DFT results

r2SCAN+rVV10 with HSE06 band edges gives monoclinic AlGa$_{3}$N$_{4}$ (010) [wurtzite (11-20)] with an orthorhombic ZnGeN$_{2}$ (010) overlayer a valence band offset (film relative to the substrate) of 0.0118 eV and a conduction band offset (film relative to the substrate) of -0.456 eV.

HSE predicts that elpasolite Cs$_{2}$KGaF$_{6}$ (uniaxial strain ∥ [001]: +3%, transverse dimensions constant) has an average nearest-neighbor distance of 2.252 Å, a minimum first-shell distance around Ga of 1.916 Å and a maximum first-shell Ga–neighbour separation r$_{max}$ of 1.932 Å.

r2SCAN+rVV10 gives ZnGeSb$_{2}$ (Pmma) a calculated density of 5.65 g cm⁻³, an energy relative to competing phases of 38 meV per atom, a crystal binding energy relative to isolated atoms of 2.84 eV/atom and a total DOS at the Fermi energy of 0.09 per eV per atom.

r²SCAN predicts that TaMo$_{2}$Fe$_{9}$ (R$\bar{3}$m) has an on-site magnetic moment m_Ta of -0.52 μB and an on-site magnetic moment m_Mo of -0.05 μB.

r²SCAN predicts that the (130) Ba$_{4}$Y$_{2}$Cu$_{5}$FeO$_{14}$ surface (Cmmm) (top layer half a plane of O, then half a plane of O, O, O, BaCu and YCu) has a vacuum work function of 4.6 eV.

r2SCAN + spin-orbit coupling gives SrCaP$_{2}$ (P$\bar{6}$2m) (remark: The undoped crystal's own electrons and holes change the coefficient by 10 μV/K or more up to 10¹⁹ per cm³ at 900 K, and the second set's often at heavier doping and lower temperature too. Those values hang on the gap, and on giving electrons and holes the same relaxation time. r2SCAN usually makes a gap too narrow. HSE06 gives these bands a gap of 1.11 eV) a S$_{undoped}$(600 K) of -163 μV/K and a S$_{undoped}$(900 K) of -133 μV/K.

r²SCAN predicts that YbAlO$_{3}$ perovskite (for T = 300 K) has a κ$_{ph}$ ∥ a of 9.4 W m-1 K-1, a κ$_{L}$,b of 11 W m-1 K-1 and a phonon thermal conductivity parallel to c of 10 W m-1 K-1.

PET-OMat-S+D3(BJ) (machine-learned potential) predicts that Sr$_{4}$Te$_{3}$ (R$\bar{3}$m) (pressure: 0.5 GPa) has an atomic volume of 39 Å³ per atom.

r2SCAN+U gives Cs$_{2}$Mn$_{3}$InF$_{12}$ (R$\bar{3}$m) an average partial charge on cesium by Bader partitioning of 0.95 e, an average partial charge on manganese by Bader partitioning of 1.81 e, an average partial charge on indium by Bader partitioning of 2.19 e and an average partial charge on fluorine by Bader partitioning of -0.79 e.

r2SCAN+rVV10 predicts that Ca$_{2}$TeSe (R$\bar{3}$m) has a magnetic moment of 0.0 μ_B/atom.

r²SCAN predicts that Y$_{2}$Ir$_{3}$PtSi$_{4}$ (P$\bar{4}$m2) has a second-order elastic constant C$_{11}$ of 270 GPa, a second-order elastic constant C$_{12}$ of 133 GPa, a second-order elastic constant C$_{13}$ of 149 GPa, a second-order elastic constant C$_{33}$ of 296 GPa, a second-order elastic constant C$_{44}$ of 79.3 GPa and a second-order elastic constant C$_{66}$ of 75.8 GPa.

r²SCAN predicts that NiRh$_{4}$Ir$_{2}$Pt$_{2}$ (C2/m) has an atomic volume of 14 Å³ per atom.

r2SCAN+rVV10 predicts that monoclinic potassium palladium uranium selenide K₂Pd₂USe₄ (#12) (300 K) has a 50% quantile of the κ$_{L}$-weighted phonon frequency distribution of 29 1/cm and a 90% quantile of the κ$_{L}$-weighted phonon frequency distribution of 78 1/cm.

HSE predicts that Cs$_{3}$Au$_{2}$I (Immm) has a calculated VBM–CBM gap of 3.2 eV.

r2SCAN+rVV10 predicts that Rb₃Ac₂UTe₆ (C2/m) has a convex hull distance ΔE$_{hull}$ of 4 meV per atom, a crystal binding energy relative to isolated atoms of 4.19 eV/atom, a calculated density of 5.69 g cm⁻³ and a formation energy with SOC of -1.566 eV/atom.

r²SCAN gives ScPd$_{7}$ (Cmmm) a lowest antisite pair formation energy of 0.12 eV.

r2SCAN shifted to the HSE06 gap predicts that BaVS$_{3}$ (Pnma) has a calculated absorption threshold measured from the band-gap energy of 0.01 eV, an optical absorption edge at 10 μm⁻¹ (direct transitions only) of 2.15 eV, an α at 589 nm (direct transitions only) of 5.8 per μm and a maximum theoretical PV efficiency for a 0.5-micrometer-thick absorber (direct absorption only) of 21.7 %.

r²SCAN predicts that Cs2Pd(SO4)2 (P-1) has an energy separation between the two highest valence bands of 0.04 eV.

r²SCAN gives the (105) V$_{3}$Cr$_{2}$ surface (I4/mmm) a vacuum work function of 4.6 eV.

r2SCAN+rVV10 gives Rb$_{3}$Y$_{2}$PaS$_{6}$ (C2/m) an atomic volume of 27 Å³ per atom.

r²SCAN gives CuCo$_{3}$Sn$_{2}$S$_{8}$ (Imm2) (for T = 300 K) a phonon frequency below which 50% of the heat is carried for a grain size of 100 nm of 61 1/cm and a phonon frequency below which 90% of the heat is carried for a grain size of 100 nm of 161 1/cm.

When SrMgF4 (Cmcm) is measured, the density is 3.9 g/cm³ (X-ray density, X-ray powder diffraction). r²SCAN gives SrMgF4 (P21/c) a convex hull distance ΔE$_{hull}$ of 24 meV per atom, a crystal binding energy relative to isolated atoms of 5.18 eV/atom and a calculated density of 3.87 g cm⁻³.

HSE predicts that ZnS (R3m) (same cell size and shape as ZnSe) has an average nearest-neighbor distance of 2.466 Å and a mean distance between the sulfur site and the 4 closest atoms of 2.469 Å.

r2SCAN+rVV10 with HSE06 band edges gives P-4m2 InGaP2(100) [zincblende (110)] on P-4m2 AlInAs2(100) [zincblende (110)] (remark: not checked against measurements) a valence band offset (film relative to the substrate) of -0.24 eV and a conduction band offset (film relative to the substrate) of 0.14 eV.

HSE06 + spin-orbit coupling gives an In$_{0.125}$Al$_{0.5625}$Ga$_{0.3125}$Sb/GaSb heterostructure, (001) orientation, at the in-plane lattice constant of GaSb a conduction band offset (second layer relative to the first layer) of -0.409 eV, a valence band offset (first layer relative to the second layer) of -0.197 eV, a calculated band gap of the first layer of 1.195 eV and a calculated band gap of the second layer of 0.589 eV.

GW (G0W0@r2SCAN) gives Al3O3N (Pnma) a calculated VBM–CBM gap of 7.2 eV.

HSE gives the (22$\bar{1}$) LiTa$_{3}$O$_{8}$ surface (C2/c) (top layer O, then O, 2 O, O, O and LiTa$_{3}$, from the bulk band edges) an E$_{vac}$ − E$_{VBM}$ of 8.8 eV.

r²SCAN gives Mg$_{4}$PdSn$_{3}$ (P4/mmm) a DOS at E$_{F}$ with SOC of 0.32 per eV per atom.

GGA-PBEsol gives the (001) CoGa$_{2}$Al$_{6}$ surface (Immm) (12.5 Å thick) a vacuum work function of 4.5 eV.

HSE gives CsPF$_{4}$ (C2) (remark: doubtful) a m$_{h}$* (harmonic average over directions) of 5.386 m_0.

RPBE gives the (010) Cs$_{2}$PdAu$_{2}$ surface (Cmce) (slab: large) (remark: relaxed again to a b axis 10% longer than its try's) a RPBE adsorption energy of H of 0.18 eV.

GGA-PBEsol predicts that Pb2Sn3HgSe6 (Cm) has a lowest q = 0 optical phonon frequency ν$_{opt}$ (minus sign if imaginary) of 26.69 1/cm.